Simulation summary

crystal & symmetry & method & result \\
\hline
intermetallic La$_{2}$Fe$_{2}$In & P4/mbm & DFT-r2SCAN & E_above_hull 250 meV per atom; cohesive energy 3.97 eV/atom; density of states at the Fermi level 0.69 per eV per atom; Sommerfeld parameter γ from the bare DOS at E$_{F}$ 8.20 mJ/(mol K²); ρ$_{calc}$ 6.97 g/cm3 \\
strontium rhodium platinum boride (Sr$_{2}$Rh$_{4}$PtB$_{4}$) & Fmmm & DFT-r2SCAN & E_above_hull 0.0 meV per atom; cohesive energy 5.75 eV/atom; density of states at the Fermi level 0.09 per eV per atom; Sommerfeld parameter γ from the bare DOS at E$_{F}$ 2.4 mJ/(mol K²); ρ$_{calc}$ 8.66 g/cm3; DFT+SOC formation energy -0.669 eV/atom \\
rubidium silver zirconium bromide (RbAg$_{2}$ZrBr$_{8}$) & P$\bar{1}$ & r²SCAN+rVV10 & E_above_hull 51 meV per atom; cohesive energy 3.21 eV/atom; density of states at the Fermi level 0.19 per eV per atom; Sommerfeld parameter γ from the bare DOS at E$_{F}$ 5.5 mJ/(mol K²); ρ$_{calc}$ 4.58 g/cm3 \\
intermetallic Ca$_{4}$PtAu & P4/mmm & DFT-r2SCAN & E_above_hull 46 meV per atom; cohesive energy 3.60 eV/atom; density of states at the Fermi level 0.41 per eV per atom; Sommerfeld parameter γ from the bare DOS at E$_{F}$ 5.82 mJ/(mol K²); ρ$_{calc}$ 5.21 g/cm3; DFT+SOC formation energy -0.693 eV/atom \\
cerium tantalum sulfide (Ce$_{2}$TaS$_{6}$) & P2$_{1}$/c & DFT-r2SCAN & E_above_hull 7 meV per atom; cohesive energy 5.51 eV/atom; density of states at the Fermi level 0.72 per eV per atom; Sommerfeld parameter γ from the bare DOS at E$_{F}$ 15.21 mJ/(mol K²); ρ$_{calc}$ 5.38 g/cm3; DFT+SOC formation energy -1.778 eV/atom \\
scandium ruthenium iridium silicide (Sc$_{2}$RuIr$_{3}$Si$_{4}$) & P$\bar{4}$m2 & DFT-r2SCAN & E_above_hull 58 meV per atom; cohesive energy 6.42 eV/atom; density of states at the Fermi level 0.49 per eV per atom; Sommerfeld parameter γ from the bare DOS at E$_{F}$ 11.7 mJ/(mol K²); ρ$_{calc}$ 9.24 g/cm3; DFT+SOC formation energy -0.970 eV/atom \\
intermetallic Y$_{3}$Mg$_{3}$PdPt$_{2}$ & P$\bar{6}$2m & DFT-r2SCAN & E_above_hull 2 meV per atom; cohesive energy 4.57 eV/atom; density of states at the Fermi level 0.87 per eV per atom; Sommerfeld parameter γ from the bare DOS at E$_{F}$ 18.36 mJ/(mol K²); ρ$_{calc}$ 7.24 g/cm3; DFT+SOC formation energy -0.897 eV/atom \\
La2CuGe3 & P-6m2 & DFT-r2SCAN & E_above_hull 72 meV per atom; cohesive energy 4.65 eV/atom; density of states at the Fermi level 0.37 per eV per atom; Sommerfeld parameter γ from the bare DOS at E$_{F}$ 5.22 mJ/(mol K²); ρ$_{calc}$ 6.75 g/cm3 \\
intermetallic WNi$_{5}$Ir$_{4}$ & P$\bar{1}$ & DFT-r2SCAN & E_above_hull 101 meV per atom; cohesive energy 6.02 eV/atom; density of states at the Fermi level 0.96 per eV per atom; Sommerfeld parameter γ from the bare DOS at E$_{F}$ 22.7 mJ/(mol K²); ρ$_{calc}$ 16.39 g/cm3; DFT+SOC formation energy -0.057 eV/atom \\
barium magnesium gold germanide (Ba$_{2}$MgAu$_{3}$Ge$_{4}$) & P$\bar{4}$m2 & DFT-r2SCAN & E_above_hull 44 meV per atom; cohesive energy 3.71 eV/atom; density of states at the Fermi level 0.38 per eV per atom; Sommerfeld parameter γ from the bare DOS at E$_{F}$ 8.9 mJ/(mol K²); ρ$_{calc}$ 8.50 g/cm3; DFT+SOC formation energy -0.567 eV/atom \\
lanthanum iridium antimonide (LaIrSb) & I4$_{1}$md & r²SCAN+rVV10 & E_above_hull 69 meV per atom; cohesive energy 5.83 eV/atom; density of states at the Fermi level 0.45 per eV per atom; Sommerfeld parameter γ from the bare DOS at E$_{F}$ 3.15 mJ/(mol K²); ρ$_{calc}$ 10.06 g/cm3; DFT+SOC formation energy -0.941 eV/atom \\
calcium nitride (Ca$_{3}$N$_{4}$) & C2/m & DFT-r2SCAN & E_above_hull 114 meV per atom; cohesive energy 4.28 eV/atom; density of states at the Fermi level 0.25 per eV per atom; Sommerfeld parameter γ from the bare DOS at E$_{F}$ 4.20 mJ/(mol K²); ρ$_{calc}$ 2.71 g/cm3 \\